Simulation summary

Compound  Space group  Method  Remark  Result
LuTeCl  P2_1/m  PBE  -  conventional cell volume (Z = 2) 224.2 Å³; volume per atom 37.37 Å³
HoLuO3  Pnma  r2SCAN  -  cell volume 266.4 Å³; number of formula units Z 4
2H-AgGaO2  P63/mmc  PBE  -  volume of the conventional unit cell (8 atoms) 100.1 Å³
CdZnSSe  P3m1  Stillinger-Weber (force field)  -  cell volume 188.6 Å³; number of formula units Z 2; volume per atom 23.58 Å³
orthoferrite SmFeO3  Pnma  r²SCAN+D3  -  volume of the conventional unit cell (Z = 4) 230.4 Å³; volume per atom 11.52 Å³
BaZnTiO4  Cc  r2SCAN  -  volume of the unit cell (Z = 4) 456.7 Å³
Nb3Co  Pm-3n  r2SCAN  -  unit-cell volume 129.1 Å³; number of atoms in the cell 8; volume per atom 16.14 Å³
MgZn2Te3  I-4m2  PBEsol  -  unit-cell volume 355.9 Å³; number of atoms in the cell 12
sodium lanthanum sulfide (NaLaS2)  R-3m  r²SCAN+rVV10  -  volume of the unit cell (hexagonal axes, Z = 3) 301.3 Å³
lithium magnesium germanate (Li2MgGeO4)  P4_122  r2SCAN  -  cell volume (Z = 4) 273.6 Å³
double perovskite cesium sodium indium chloride  -  HSE06  -  conventional cell volume (40 atoms) 1212 Å³
HgZn2CdTe4  Pm  PET-OMAD-S (machine-learned potential)  -  volume of the conventional unit cell (8 atoms) 248.2 Å³; volume per atom 31.03 Å³
BaAuP  I-4m2  PET-OMat-S (machine-learned potential)  -  cell volume (Z = 4) 318.3 Å³
Ni3Al2ZnGa  C2/m  PBEsol  -  unit cell volume (Z = 2) 182.2 Å³
ScRh4  I4/m  r2SCAN  -  unit cell volume (10 atoms) 146.9 Å³
Cu6InBi  Pmm2  PBE  -  unit cell volume (8 atoms) 124.3 Å³; volume per atom 15.54 Å³
Ti3S  Cmcm  r2SCAN  -  unit cell volume (16 atoms) 240.0 Å³
GdZrTc4  P-3m1  r2SCAN  -  unit-cell volume (12 atoms) 212.9 Å³; volume per atom 17.74 Å³
Ta2NbTe4  Pm  optPBE-vdW  -  volume of the unit cell (14 atoms) 372.9 Å³
zinc gallium selenide (ZnGa2Se4)  P-42m  r²SCAN+rVV10  -  unit cell volume (7 atoms) 165.1 Å³
silver nitrate phase II  -  r²SCAN+rVV10  -  cell volume 480.8 Å³; number of formula units Z 8; volume per atom 12.02 Å³
CsLaBr4  R-3m  HSEsol  -  unit cell volume (hexagonal axes) 684.5 Å³; number of atoms in the cell 18; volume per atom 38.03 Å³
TaWMoC3  R3  PBEsol  -  unit cell volume (hexagonal axes, 18 atoms) 190.1 Å³
InTi8Sn7F48  P4/mmm  r2SCAN  -  unit cell volume 2467 Å³; number of atoms in the cell 128
Bi3SbTe4I4  P3m1  LDA  -  unit cell volume 428.5 Å³; number of atoms in the cell 12
BaNiS2  P4/nmm  PET-OMat-S (machine-learned potential)  -  cell volume V 175.9 Å³; number of atoms in the cell 8; volume per atom 21.99 Å³
Mn3BiI3  Pm  LDA  not the ground state  cell volume V (7 atoms) 225.5 Å³
Li2CeBeO4  I-42m  r2SCAN  -  volume of the conventional unit cell 152.3 Å³; number of formula units Z 2; volume per atom 9.520 Å³
YSc2InN4  P2/m  LDA  -  cell volume V (Z = 1) 96.71 Å³
La6InGa  P4/mmm  r²SCAN+rVV10  -  volume of the conventional unit cell (8 atoms) 245.6 Å³; volume per atom 30.70 Å³
Ni2PdO4  Cmmm  PBEsol  -  cell volume (14 atoms) 143.6 Å³; volume per atom 10.26 Å³
beta-PbO  Pbcm  r2SCAN  -  conventional cell volume (Z = 4) 164.0 Å³